crystal, symmetry, system, method, remark, result
tetragonal strontium titanate, -, "interstitial nitrogen (N_i) diffusion, -1 charge state", RPA+ on HSE06's orbitals, this method missed its lab check, E_mig for diffusion in three dimensions 1.20 eV
3C-silicon carbide, "F-43m, No. 216", "interstitial zinc (Zn_i) diffusion, +2 charge state", r2SCAN meta-GGA, -, barrier to long-range migration in three dimensions 1.85 eV